trigonal PbYInBr₆ [P3̄1c, trigonal] was studied in r2SCAN+rVV10, where its mean Bader charge (Pb) equals 1.21 e, its mean Bader charge (Y) equals 2.09 e, its mean Bader charge (In) equals 0.78 e and its mean Bader charge (Br) equals -0.68 e.
Within r2SCAN, monoclinic Zr₂Fe₂GeSiC [Cm, monoclinic] is found to have a mean Bader charge (Zr) of 1.66 e, a mean Bader charge (Fe) of 0.17 e, a mean Bader charge (Ge) of -1.11 e, a mean Bader charge (Si) of -0.87 e and a mean Bader charge (C) of -1.69 e.
Within r2SCAN, triclinic Ca₂HgTe₄O₁₀Cl₂ [P1̄, triclinic] is found to have a mean Bader charge (Ca) of 1.66 e, a mean Bader charge (Hg) of 1.06 e, a mean Bader charge (Te) of 2.33 e, a mean Bader charge (Cl) of -0.68 e and a mean Bader charge (O) of -1.24 e.
Within r2SCAN, triclinic Fe₄Ni₇Pd [P1̄, triclinic] is found to have a mean Bader charge (Fe) of 0.39 e, a mean Bader charge (Ni) of -0.16 e and a mean Bader charge (Pd) of -0.48 e.
Within r2SCAN, orthorhombic Sc₆CoPt₅ [Cmmm, orthorhombic] is found to have a mean Bader charge (Sc) of 1.65 e, a mean Bader charge (Co) of -0.85 e and a mean Bader charge (Pt) of -1.81 e.
Within r2SCAN+U, tetragonal Ba₂YCr₃O₈ [P4/mmm, tetragonal] is found to have a mean Bader charge (Ba) of 1.55 e, a mean Bader charge (Y) of 2.23 e, a mean Bader charge (Cr) of 1.80 e and a mean Bader charge (O) of -1.34 e.
orthorhombic ScNiIr [Imma, orthorhombic] was studied in r2SCAN, where its mean Bader charge (Sc) equals 1.60 e, its mean Bader charge (Ni) equals -0.30 e and its mean Bader charge (Ir) equals -1.30 e.
tetragonal Ti₃RuRh₂ [P4/mmm, tetragonal] was studied in r2SCAN, where its mean Bader charge (Ti) equals 1.45 e, its mean Bader charge (Ru) equals -1.46 e and its mean Bader charge (Rh) equals -1.45 e.